crystal	space group	theory	remark	result
TaBiRa2O6	P4/mmm	HSE06	-	cell volume 163.6 Å³; number of formula units Z 1
Al2InSb2As	P3m1	PBEsol	-	unit cell volume (6 atoms) 173.4 Å³
MgLa2Si2	Immm	r2SCAN	-	unit cell volume 252.4 Å³; number of atoms in the cell 10; volume per atom 25.24 Å³
Zn4TeSe3	P-43m	r2SCAN+rVV10	-	cell volume 190.5 Å³; number of atoms in the cell 8
ordered Sr0.5Ca0.5Ni4Sn2	I422	SevenNet-0 (machine-learned potential)	-	volume of the conventional unit cell (28 atoms) 476.1 Å³
Cu3Ni	Pmm2	AM05	-	volume of the unit cell (4 atoms) 43.81 Å³
Pd2MnTe6	C2/m	r2SCAN+rVV10	-	volume of the unit cell (Z = 2) 480.1 Å³; volume per atom 26.67 Å³
In2Au	I4/mcm	r2SCAN	-	unit-cell volume 266.4 Å³; number of atoms in the cell 12; volume per atom 22.20 Å³
Ga2TeSe4	I4/m	r2SCAN	-	cell volume 377.2 Å³; number of formula units Z 2
Al8Co2Fe	Immm	PBEsol	not the ground state	volume of the unit cell 296.5 Å³; number of atoms in the cell 22; volume per atom 13.48 Å³
BiIn2Se	P4/mmm	PET-OMat-S (machine-learned potential)	-	volume of the unit cell 116.5 Å³; number of formula units Z 1
ordered Mg0.2Hg0.8O	I-4	LDA	-	cell volume V (20 atoms) 316.3 Å³
Zn3MgO4	I-42m	PBE	-	unit cell volume 197.3 Å³; number of formula units Z 2
SnAlMg4	P4/mmm	r2SCAN	-	unit cell volume (6 atoms) 149.5 Å³
ScHf2Pt3	P4/mmm	PBEsol	-	cell volume 106.7 Å³; number of atoms in the cell 6; volume per atom 17.78 Å³
AlPO4 (aluminum phosphate)	Pna21	r2SCAN+rVV10	-	volume of the conventional unit cell 394.6 Å³; number of atoms in the cell 24